DFT results

Ti2MoGa (space group P4/mmm)
functional: r²SCAN
bulk modulus K: 151 GPa

Ti2TaW2Mo4 (space group C2/m)
functional: r²SCAN
bulk modulus K: 227 GPa

Y2IrPtAl4 (space group Amm2)
functional: r²SCAN
bulk modulus K: 102 GPa

RhPd4Zn5 (space group P4/mmm)
functional: r²SCAN
bulk modulus K: 168 GPa

NiTeSe4 (space group C2/m)
functional: r2SCAN+rVV10
bulk modulus K: 41 GPa

BiNiPtO6 (space group P42nm)
functional: r2SCAN+U
bulk modulus K: 179 GPa

Mg4SnSe2Te3 (space group R3m)
functional: PET-OMAD-S (machine-learned potential)
bulk modulus K: 52 GPa

Mo5GeB2 (space group I4/mcm)
functional: r²SCAN
bulk modulus K: 272 GPa

Ca4TeSF4 (space group C2/m)
functional: SevenNet-0 (machine-learned potential)
bulk modulus K: 48 GPa

ScCu4Au (space group F-43m)
functional: SevenNet-0 (machine-learned potential)
bulk modulus K: 128 GPa

Cu4O(SeO3)3 (space group P-1)
functional: r²SCAN
bulk modulus K: 36 GPa

La3Co2Ni4 (space group C2/m)
functional: r²SCAN
bulk modulus K: 87 GPa